tetragonal SrCu2O4 (space group I41/a, No. 88), T = 300 K
functional: r2SCAN
lattice thermal conductivity κL: 14 W/m-K
κL (isotopically pure): 15 W/m-K
lattice thermal conductivity at a grain size of 100 nm: 8.2 W/m-K
thermal diffusivity α (lattice only): 5.5 mm²/s
volumetric specific heat at constant volume: 2.65 MJ/(m³ K)
heat-capacity-weighted anharmonic phonon linewidth as a percentage of frequency: 1.2

tetragonal TiTa2O6 (space group P42/mnm, No. 136), T = 300 K
functional: r2SCAN+U
lattice thermal conductivity (κl) along [100]: 8.2 W/m-K
lattice thermal conductivity along the b axis: 8.2 W/m-K
lattice part of the thermal conductivity along c: 6.0 W/m-K

orthorhombic lanthanum(III) selenide (space group Pnma, No. 62), T = 300 K
functional: r2SCAN+rVV10
lattice thermal conductivity κL: 2.4 W/m-K
κL (isotopically pure): 2.5 W/m-K
lattice thermal conductivity at a grain size of 100 nm: 1.9 W/m-K
thermal diffusivity α (lattice only): 1.7 mm²/s
volumetric specific heat at constant volume: 1.43 MJ/(m³ K)
heat-capacity-weighted anharmonic phonon linewidth as a percentage of frequency: 1.1

BiNi2ScO6 (space group R3), at 300 K
functional: r2SCAN+U
lattice thermal conductivity κL: 11 W/m-K
κL (isotopically pure): 11 W/m-K
lattice thermal conductivity at a grain size of 100 nm: 5.1 W/m-K
thermal diffusivity α (lattice only): 3.8 mm²/s
volumetric specific heat at constant volume: 2.87 MJ/(m³ K)
heat-capacity-weighted anharmonic phonon linewidth as a percentage of frequency: 1.4

monoclinic AuCrSe4 (space group P2/m, No. 10), T = 600 K
functional: r2SCAN
lattice thermal conductivity (κl) along [100]: 2.5 W/m-K
lattice thermal conductivity along the b axis: 11 W/m-K
lattice part of the thermal conductivity along c: 3.3 W/m-K

orthorhombic BaZn2Si2O7 (space group Cmcm, No. 63), T = 300 K
functional: r2SCAN
lattice thermal conductivity (κl) along [100]: 3.3 W/m-K
lattice thermal conductivity along the b axis: 1.9 W/m-K
lattice part of the thermal conductivity along c: 3.0 W/m-K

triclinic Y3AgO6 (space group P-1, No. 2), T = 600 K
functional: r2SCAN
lattice thermal conductivity (κl) along [100]: 4.7 W/m-K
lattice thermal conductivity along the b axis: 5.6 W/m-K
lattice part of the thermal conductivity along c: 4.2 W/m-K

monoclinic Sr6Te3SeS2 (space group C2/m, No. 12), T = 600 K
functional: r2SCAN+rVV10
lattice thermal conductivity (κl) along [100]: 2.2 W/m-K
lattice thermal conductivity along the b axis: 2.0 W/m-K
lattice part of the thermal conductivity along c: 2.4 W/m-K

orthorhombic praseodymium chromite, T = 300 K
functional: r2SCAN+U
lattice thermal conductivity (κl) along [100]: 7.1 W/m-K
lattice thermal conductivity along the b axis: 7.7 W/m-K
lattice part of the thermal conductivity along c: 8.3 W/m-K

orthorhombic Y2BiIrO8 (space group Cmmm, No. 65), T = 600 K
functional: r2SCAN
lattice thermal conductivity (κl) along [100]: 6.2 W/m-K
lattice thermal conductivity along the b axis: 4.4 W/m-K
lattice part of the thermal conductivity along c: 8.8 W/m-K

chalcopyrite CuAlSe2 (space group I-42d), at 300 K
functional: r2SCAN
lattice thermal conductivity (κl) along [100]: 5.6 W/m-K
lattice thermal conductivity along the b axis: 5.6 W/m-K
lattice part of the thermal conductivity along c: 6.1 W/m-K

half-Heusler ZrCoSb, T = 600 K
functional: r2SCAN
lattice thermal conductivity κL: 13 W/m-K
κL (isotopically pure): 13 W/m-K
lattice thermal conductivity at a grain size of 100 nm: 9.7 W/m-K
thermal diffusivity α (lattice only): 5.7 mm²/s
volumetric specific heat at constant volume: 2.19 MJ/(m³ K)
heat-capacity-weighted anharmonic phonon linewidth as a percentage of frequency: 0.96

ScGaS3 (space group Pnma), at 600 K
functional: r2SCAN
lattice thermal conductivity κL: 4.4 W/m-K
κL (isotopically pure): 4.4 W/m-K
lattice thermal conductivity at a grain size of 100 nm: 2.9 W/m-K
thermal diffusivity α (lattice only): 2.5 mm²/s
volumetric specific heat at constant volume: 1.74 MJ/(m³ K)
heat-capacity-weighted anharmonic phonon linewidth as a percentage of frequency: 2.8

orthorhombic AcTiAsO2 (space group Cmcm, No. 63), T = 300 K
functional: r2SCAN
remark: metallic, and in good metals electrons carry most of the heat; the lattice part leaves out scattering by electrons, so may be too high
lattice thermal conductivity (κl) along [100]: 3.9 W/m-K
lattice thermal conductivity along the b axis: 3.5 W/m-K
lattice part of the thermal conductivity along c: 3.7 W/m-K

Gd2MoO3(SeO3)3 (space group P-1), at 600 K
functional: r2SCAN
lattice thermal conductivity (κl) along [100]: 2.1 W/m-K
lattice thermal conductivity along the b axis: 2.1 W/m-K
lattice part of the thermal conductivity along c: 1.4 W/m-K

Rb2Si4O9 (space group P63/m), at 300 K
functional: r2SCAN
lattice thermal conductivity (κl) along [100]: 4.2 W/m-K
lattice thermal conductivity along the b axis: 4.2 W/m-K
lattice part of the thermal conductivity along c: 7.3 W/m-K

monoclinic Ba2YSe3 (space group C2/m, No. 12), T = 600 K
functional: r2SCAN+rVV10
remark: metallic, and in good metals electrons carry most of the heat; the lattice part leaves out scattering by electrons, so may be too high
lattice thermal conductivity κL: 2.7 W/m-K
κL (isotopically pure): 2.7 W/m-K
lattice thermal conductivity at a grain size of 100 nm: 2.1 W/m-K
thermal diffusivity α (lattice only): 2.1 mm²/s
volumetric specific heat at constant volume: 1.33 MJ/(m³ K)
heat-capacity-weighted anharmonic phonon linewidth as a percentage of frequency: 2.4

monoclinic MnGaTeO6 (space group C2/c, No. 15), T = 600 K
functional: r2SCAN+U
lattice thermal conductivity (κl) along [100]: 5.0 W/m-K
lattice thermal conductivity along the b axis: 3.9 W/m-K
lattice part of the thermal conductivity along c: 3.3 W/m-K

tetragonal SrAu2S2 (space group I41/amd, No. 141), T = 300 K
functional: r2SCAN+rVV10
lattice thermal conductivity κL: 1.9 W/m-K
κL (isotopically pure): 1.9 W/m-K
lattice thermal conductivity at a grain size of 100 nm: 1.5 W/m-K
thermal diffusivity α (lattice only): 1.2 mm²/s
volumetric specific heat at constant volume: 1.63 MJ/(m³ K)
heat-capacity-weighted anharmonic phonon linewidth as a percentage of frequency: 2.4

monoclinic Ba2SrIn2As4 (space group C2/m, No. 12), T = 300 K
functional: r2SCAN+rVV10
lattice thermal conductivity κL: 1.6 W/m-K
κL (isotopically pure): 1.6 W/m-K
lattice thermal conductivity at a grain size of 100 nm: 1.2 W/m-K
thermal diffusivity α (lattice only): 1.2 mm²/s
volumetric specific heat at constant volume: 1.35 MJ/(m³ K)
heat-capacity-weighted anharmonic phonon linewidth as a percentage of frequency: 2.2

orthorhombic BaSi6ON8 (space group Imm2, No. 44), T = 300 K
functional: r2SCAN
lattice thermal conductivity κL: 15 W/m-K
κL (isotopically pure): 15 W/m-K
lattice thermal conductivity at a grain size of 100 nm: 10 W/m-K
thermal diffusivity α (lattice only): 7.4 mm²/s
volumetric specific heat at constant volume: 2.00 MJ/(m³ K)
heat-capacity-weighted anharmonic phonon linewidth as a percentage of frequency: 0.67

Sr5Nb4O15 (space group P-3c1), at 300 K
functional: r2SCAN
lattice thermal conductivity (κl) along [100]: 2.0 W/m-K
lattice thermal conductivity along the b axis: 2.0 W/m-K
lattice part of the thermal conductivity along c: 2.2 W/m-K

tetragonal Cu2FeSiS4 (space group I-42m, No. 121), T = 600 K
functional: r2SCAN
lattice thermal conductivity κL: 3.3 W/m-K
κL (isotopically pure): 3.3 W/m-K
lattice thermal conductivity at a grain size of 100 nm: 2.0 W/m-K
thermal diffusivity α (lattice only): 1.5 mm²/s
volumetric specific heat at constant volume: 2.24 MJ/(m³ K)
heat-capacity-weighted anharmonic phonon linewidth as a percentage of frequency: 5.1

hexagonal LaAgO2 (space group P63/mmc, No. 194), T = 300 K
functional: r2SCAN
lattice thermal conductivity (κl) along [100]: 9.4 W/m-K
lattice thermal conductivity along the b axis: 9.4 W/m-K
lattice part of the thermal conductivity along c: 13 W/m-K

double perovskite Sr2YbNbO6, T = 300 K
functional: r2SCAN
lattice thermal conductivity κL: 3.1 W/m-K
κL (isotopically pure): 3.1 W/m-K
lattice thermal conductivity at a grain size of 100 nm: 2.3 W/m-K
thermal diffusivity α (lattice only): 1.2 mm²/s
volumetric specific heat at constant volume: 2.47 MJ/(m³ K)
heat-capacity-weighted anharmonic phonon linewidth as a percentage of frequency: 3.3

tetragonal ZrWO4 (space group I41/amd, No. 141), T = 300 K
functional: r2SCAN+U
lattice thermal conductivity (κl) along [100]: 14 W/m-K
lattice thermal conductivity along the b axis: 14 W/m-K
lattice part of the thermal conductivity along c: 15 W/m-K

orthorhombic Cd2GeAs4 (space group Pnma, No. 62), T = 300 K
functional: r2SCAN
lattice thermal conductivity κL: 3.0 W/m-K
κL (isotopically pure): 3.1 W/m-K
lattice thermal conductivity at a grain size of 100 nm: 1.5 W/m-K
thermal diffusivity α (lattice only): 1.9 mm²/s
volumetric specific heat at constant volume: 1.59 MJ/(m³ K)
heat-capacity-weighted anharmonic phonon linewidth as a percentage of frequency: 1.7

inverse spinel magnesium gallate (space group Imma, No. 74), T = 300 K
functional: r2SCAN
lattice thermal conductivity (κl) along [100]: 32 W/m-K
lattice thermal conductivity along the b axis: 29 W/m-K
lattice part of the thermal conductivity along c: 28 W/m-K
experiment: MgGa2O4 (spinel, Fd-3m): thermal conductivity = 16.26 W/(m K) (single crystal, 298 K)

Mg(VO)2(PO4)2 (space group P21/c), at 600 K
functional: r2SCAN+U
lattice thermal conductivity (κl) along [100]: 4.1 W/m-K
lattice thermal conductivity along the b axis: 2.9 W/m-K
lattice part of the thermal conductivity along c: 2.6 W/m-K

monoclinic LiHo3Ge2O8F2 (space group C2/c, No. 15), T = 600 K
functional: r2SCAN
lattice thermal conductivity (κl) along [100]: 1.6 W/m-K
lattice thermal conductivity along the b axis: 1.6 W/m-K
lattice part of the thermal conductivity along c: 1.7 W/m-K

monoclinic Tb2Te4O11 (space group C2/c, No. 15), T = 600 K
functional: r2SCAN
lattice thermal conductivity κL: 1.5 W/m-K
κL (isotopically pure): 1.5 W/m-K
lattice thermal conductivity at a grain size of 100 nm: 1.3 W/m-K
thermal diffusivity α (lattice only): 0.57 mm²/s
volumetric specific heat at constant volume: 2.64 MJ/(m³ K)
heat-capacity-weighted anharmonic phonon linewidth as a percentage of frequency: 5.2

monoclinic Ba3Al10GeO20 (space group C2/m, No. 12), T = 300 K
functional: r2SCAN
lattice thermal conductivity κL: 4.9 W/m-K
κL (isotopically pure): 4.9 W/m-K
lattice thermal conductivity at a grain size of 100 nm: 3.2 W/m-K
thermal diffusivity α (lattice only): 2.1 mm²/s
volumetric specific heat at constant volume: 2.31 MJ/(m³ K)
heat-capacity-weighted anharmonic phonon linewidth as a percentage of frequency: 1.3